Computed values

Mg3ZnS4 in R3m
functional: MS1
conventional cell volume (hexagonal axes): 529.4 Å³
number of atoms in the cell: 24

Na2ScMnF7 in Ima2
functional: PBE+U
conventional cell volume (Z = 4): 647.7 Å³
volume per atom: 14.72 Å³

ScTiNCl2 in P3m1
functional: r2SCAN+rVV10
conventional cell volume (5 atoms): 79.95 Å³
volume per atom: 15.99 Å³

Ta3CoB3 in Cmcm
functional: r²SCAN
conventional cell volume: 308.3 Å³
number of formula units Z: 4